| Compound | Space group | Case | measured | Functional | Remark | Result |
|---|---|---|---|---|---|---|
| Ca11Fe2N10 | Cm | - | - | r2SCAN meta-GGA | - | average on-site force constant of Ca 125 N/m; average on-site force constant of Fe 513 N/m; average on-site force constant of N 175 N/m |
| monoclinic Li2Na2O6TeZn | C2 | - | - | r²SCAN + spin-orbit coupling | - | spin splitting ΔE_VB 0.00 meV; energy separation of the spin-split conduction bands 0.00 meV |
| Nd2MgTiO6 | P21/c | - | - | r2SCAN meta-GGA | - | principal component of the electric field gradient at the magnesium site 0.22 ×10²¹ V/m²; asymmetry parameter η of the Mg EFG tensor 0.59; Mg quadrupolar coupling constant C_Q (absolute value) 1.06 MHz; position of the highest-frequency peak in the magnesium NQR spectrum 0.300 MHz; principal component of the electric field gradient at the titanium site 0.93 ×10²¹ V/m²; asymmetry parameter η of the Ti EFG tensor 0.81 |
| rhombohedral Ag2GaPdY4 (11-20) | R-3m | Ag2GaPdY4-terminated, with Ag2GaPdY4 beneath | - | r2SCAN meta-GGA | - | isotropic part of the surface stress tensor (positive for tension) 1.3 N/m |
| La14.9Si13.4Al9O62.7 glass | - | - | - | r2SCAN meta-GGA | a learned potential made the glass | ΔE_form -3.323 eV atom⁻¹ |
| cubic B3N6NaSr4 | Im-3m | - | - | r²SCAN+U ΔSCF, scaled to measurement | - | predicted lowest Ce³⁺ 4f → 5d excitation energy 2.73 eV |
| Mn2FeB2 | Cmmm | - | - | r2SCAN meta-GGA | - | heat of formation -0.31 eV atom⁻¹ |
| monoclinic ErO6Pm2Rb3 | C2/m | - | - | r2SCAN meta-GGA | - | number of electrons in occupied 2p states per O atom 5.0; normalized first moment of the occupied O 2p projected density of states about the VBM -0.97 eV |
| tetragonal AuPd3 | I4/mmm | -2.25% biaxial strain in the (100) plane, other dimensions held | - | DFT (PBEsol) | - | lowest ω_opt(Γ) (< 0 if imaginary) 144.4 1/cm |
| alpha-tristrontium phosphate | R-3m | - | - | B3LYP | - | calculated band-gap energy 7.58 eV |
| orthorhombic O8Se3Te | Ama2 | - | - | r²SCAN+D3(BJ) | - | heat of formation -0.81 eV atom⁻¹ |
| monoclinic hafnium dioxide | - | Lu on the Hf site complexed with Lu on the Hf site | - | r2SCAN meta-GGA | the host may rearrange around Lu_Hf–Lu_Hf(0) | transition level ε(2-/0) measured from the VBM 0.35 eV |
| P6_3/mmc Re(0001)/Pm-3m CoGa(110) interface | - | - | - | r²SCAN+rVV10 | - | work per unit area to separate the interface into two free surfaces 4.15 J m-2; shortest interatomic distance across the interface 2.46 Å; contact potential difference Φ(Re) − Φ(CoGa) -0.0367 eV |
| RbLi2F3 | I4/mmm | - | - | DFT (PBEsol) | - | lowest ω_opt(Γ) (< 0 if imaginary) 96.12 1/cm; average high-frequency dielectric constant 2.194; long-wavelength refractive index n_∞ averaged over polarisation directions 1.481; signed birefringence (n_ε − n_ω) 0.001 |
| NbOCl2 | C2 | - | - | r²SCAN, static, by perturbation theory | - | largest static nonlinear optical coefficient d for parallel polarisations 24.93 pm/V; powder-averaged static SHG coefficient 10.31 pm/V |
| orthorhombic MgO3RbSc | Cmcm | - | - | r2SCAN meta-GGA | - | nearest-neighbour Sc–O distance 1.93 Å; nearest-neighbour Mg–O distance 1.98 Å; nearest-neighbour Rb–O distance 2.82 Å |
| cubic Co4CrHf | F-43m | - | - | r2SCAN meta-GGA | - | saturation magnetization 1.44 T; DOS spin polarization at E_F -53 % |
| monoclinic Ca2Na3S6Sb (111) | C2/m | - | - | r2SCAN meta-GGA | may be polar | surface energy σ 0.55 J m-2 |
| NaBiB2O5 | C2 | - | - | r2SCAN meta-GGA | - | effective mass of electrons 0.96 m₀ |
| hexagonal B2Co2LaNi6Y | P6/mmm | double counting: fixed, kelvin: 600 | - | PBEsol+DMFT at 600 K with a fixed double counting, paramagnetic | - | DMFT spectral gap in the paramagnetic state 0.0 eV; DMFT mass enhancement 1/Z 2.40; DMFT electronic specific heat coefficient per formula unit 69.3 mJ/(mol K²); maximum persistent local moment μ_loc (one Cartesian component, paramagnetic DMFT) 0.90 Bohr magnetons; largest single-axis instantaneous local moment from dynamical mean-field theory 1.62 Bohr magnetons |
| L12 Mn3Ir | Pm-3m | - | - | r2SCAN meta-GGA | - | g(E_F) 0.37 per eV per atom |
| cubic elemental thallium | Im-3m | - | - | r2SCAN meta-GGA | - | Tl 6s partial density of states at the Fermi level per eV per Tl atom 0.095; Tl 6p partial density of states at the Fermi level per eV per Tl atom 0.34 |
| rhombohedral Cu4ScSi2 | R-3m | - | - | r2SCAN meta-GGA | - | lightness in the CIE L*a*b* color space 69; colour parameter a* 20; CIE b* 3; C*_ab 21 |
| monoclinic AsSe5Y6 | C2/m | N on the Se site (site 2 of 3), 1 in 15 | - | r²SCAN+rVV10+SOC | doubtful: it includes the strain energy of another functional's geometry | substitution energy 0.69 eV |
| orthorhombic zinc monoxide | Pbca | - | ZnO (P63mc): bulk modulus = 143.6 GPa (ultrasonics) | r2SCAN meta-GGA | - | compression modulus 136 GPa |
| I4/m Nb4N5(001)/Im-3m W(100) interface | - | - | - | r²SCAN+rVV10 | - | work per unit area to separate the interface into two free surfaces 5.99 J m-2; shortest interatomic distance across the interface 2.00 Å; contact potential difference Φ(Nb4N5) − Φ(W) -1.20 eV |
| orthorhombic F6KMoZn | Imma | - | - | r²SCAN+U | - | energy above the convex hull 39 meV/atom; crystallographic density D_x 3.48 g/cm^3 |
| Zr2BS | P63/mmc | (10-12) surface | - | r2SCAN meta-GGA | - | WF 2.88 eV |
| monoclinic GeHf2O8Sn | P2/m | neutral Ge-on-Hf antisite defect, 24-atom cell, from the pure elements | - | DFT (PBEsol) | - | energy of formation 5.79 eV |
| TiVSn2S8 | P-3m1 | -2.4% biaxial strain in the (0001) plane | - | rVV10 | - | atomic volume 20.7 Å3/atom |
| CaInBr3 | Cmcm | electrons | - | HSE06 + spin-orbit coupling | - | Seebeck coefficient α for a doping density of 1e+18/cm³ at 300 K -401 μV K⁻¹; Seebeck coefficient α for a doping density of 1e+19/cm³ at 300 K -212 μV K⁻¹; Seebeck coefficient α for a doping density of 1e+20/cm³ at 300 K -97 μV K⁻¹; Seebeck coefficient α for a doping density of 1e+21/cm³ at 300 K -74 μV K⁻¹ |
| tetragonal Be2MgZr2 | P4/mbm | - | - | r2SCAN meta-GGA | - | heat of formation -0.07 eV atom⁻¹ |